First-principles data

La3Sn7/GaN(10-10) stack
functional: r²SCAN
interface energy per unit area: 0.86 J m⁻²

Nb3Ir/Si(111) stack
functional: r²SCAN
interface energy per unit area: 0.17 J m⁻²

PdGe/Si(111) stack
functional: r²SCAN
interface energy per unit area: 0.365 J m⁻²

BaGe/InAs(001) stack
functional: r²SCAN
interface energy per unit area: -0.57 J m⁻²

Nb3Ga2 on N-terminated diamond(001)
functional: r²SCAN
interface energy per unit area: 2.87 J m⁻²

VB2/Si(001) stack
functional: r²SCAN
interface energy per unit area: 1.77 J m⁻²

YSi/Si(001) stack, with segregated In
functional: r²SCAN
interface energy per unit area: 0.85 J m⁻²

Mo2N/Ge(110) stack
functional: r²SCAN
interface energy per unit area: 1.02 J m⁻²

V3Si/AlN(0001) stack
functional: r²SCAN
interface energy per unit area: 1.52 J m⁻²

VNi3/Si(110) stack
functional: r²SCAN
interface energy per unit area: -0.38 J m⁻²

V2C/GaP(110) stack
functional: r²SCAN
interface energy per unit area: 1.43 J m⁻²

V3Rh/GaN(0001) stack
functional: r²SCAN
interface energy per unit area: 0.89 J m⁻²